Calculated properties

We ran r²SCAN+U on Ba1 Fe1 La1 O4 (I4mm, #107) and found that its incompressibility is 115 GPa.
We ran r²SCAN+rVV10 on Ag1 Br6 Fr2 Pu1 (Fm-3m, #225) and found that its V/N is 36.2 Å^3/atom.
When B2 Bi1 Lu1 O6 (R-3, #148) is calculated with r2SCAN, the single-crystal elastic constant C15 is -4.8 GPa.
We ran r2SCAN on Nd2 Si3 Zn1 (Imm2, #44) and found that its incompressibility is 90 GPa.
When ErCo2Si2 (I4/mmm) is calculated with r2SCAN, the CIE 1976 lightness is 72, the CIELAB red-green coordinate a* is 6, the colour coordinate b* is 4 and the chroma (C*<sub>ab</sub>) is 7.
We ran HSE06 on a Mg<sub>i</sub> center in a-Si-N-O (40 at.% N and 20 at.% O, balance Si) (remark: this method failed its lab check in oxides; a learned potential made the glass; the carrier often lies away from the defect) and found that its σ of ε(+2/+1) − E<sub>VBM</sub> over sites is 0.30 eV and its σ of ε(+1/0) − E<sub>VBM</sub> over sites is 0.56 eV.
We ran r2SCAN on Co1 Y3 Zn1 (C2/m, #12) and found that its Neel temperature is 170 K, its mean-field critical temperature is 379 K, its Curie–Weiss temperature is 350 K, its spin-wave bandwidth is 292 meV, its spin-wave velocity v<sub>sw</sub> (maximum) is 18 km/s and its minimum spin-wave velocity is 7.6 km/s.
We ran HSE06 on Se4 Sn1 Zr1 (Imm2, #44) and found that its calculated band gap is 1.19 eV.
When Ga1 I6 Na2 Sc1 (R3, #146) is calculated with r²SCAN+rVV10, the magnitude of the Ga quadrupole coupling constant is 0.089 MHz and the highest pure quadrupole resonance frequency of gallium is 0.044 MHz.
We ran r²SCAN+rVV10 with HSE06 band edges on I41/amd Mg2NF(001) on F-43m ScPtSb(100) and found that its ΔE<sub>v</sub> (Mg<sub>2</sub>NF relative to ScPtSb) is -2.05 eV and its ΔE<sub>c</sub> (Mg<sub>2</sub>NF relative to ScPtSb) is 0.844 eV.
We ran r²SCAN + spin-orbit coupling on electrons in Ba4Nb2O9 (P-3m1) and found that its largest ratio of power factor to scattering time at 300 K is 32 ×10¹⁰ W/(m K² s), its largest ratio of power factor to scattering time at 600 K is 60 ×10¹⁰ W/(m K² s) and its largest ratio of power factor to scattering time at 900 K is 76 ×10¹⁰ W/(m K² s).
When Ba3 Cu1 O9 Pu2 (C2/m, #12) is calculated with r2SCAN, the E_above_hull is 23 meV/atom, the cohesive energy E<sub>c</sub> is 5.62 eV atom⁻¹, the crystal density is 8.01 g cm⁻³ and the SOC-corrected formation energy is -2.868 eV atom⁻¹.
When Cs2ReIBr5 (I4mm) is calculated with r²SCAN+rVV10 shifted to the HSE06 gap, the refractive index n (λ → ∞) is 2.01, the ion-clamped dielectric constant is 4.04, the RI at 589 nm is 2.12, the optical birefringence (λ → ∞) is 0.059, the Δn at 589 nm is 0.093 and the direct absorption edge (α = 1 μm⁻¹) is 2.92 eV.
We ran PBEsol on a V<sub>N</sub><sup>0</sup> center (next to 3 Hf and 3 Y) in Hf3 N8 Y5 (R-3m, #166) (32-atom cell, μ<sub>i</sub> = μ<sub>i</sub>(pure element)) and found that its E<sub>f</sub> is 4.32 eV.
We ran r²SCAN+U on a neutral V vacancy in CaV2O4 (P21/c) and found that its total magnetic moment difference (cell with one vacancy minus perfect cell) is 1 Bohr magnetons.
We ran r2SCAN on LiPd (P-6m2) and found that its absorption cross section per particle volume (C<sub>abs</sub>/V) for a small sphere immersed in water, 400 to 700 nm is 22 μm²/μm³ and its absorption cross section per particle volume (C<sub>abs</sub>/V) for a small sphere immersed in water, 700 to 1350 nm is 4.0 μm²/μm³.